Computed values

RuIr3O8 (space group Immm) by r2SCAN => unit-cell volume (24 atoms) 253.7 Å³
NaAlW2O8 (sodium aluminum tungstate) (space group P-3m1) by LDA => unit-cell volume 160.4 Å³, number of formula units Z 1, volume per atom 13.37 Å³
Ca2Sc2O5 (space group P4/mmm) by PBEsol => unit-cell volume (9 atoms) 119.9 Å³, volume per atom 13.32 Å³
Hf3GaC (space group Cmcm) by r2SCAN => unit-cell volume 339.0 Å³, number of atoms in the cell 20
YAu (space group Pnma) by r2SCAN => unit-cell volume (Z = 4) 190.5 Å³, volume per atom 23.81 Å³
Au2CuIn2 (space group C2/m) by PBEsol => unit-cell volume (Z = 2) 180.6 Å³
CoNi3Ge2Si2 (space group Pm) by PBEsol => unit-cell volume (Z = 1) 98.76 Å³
CaCuSi3 (space group I4mm) by r2SCAN => unit-cell volume 168.2 Å³, number of atoms in the cell 10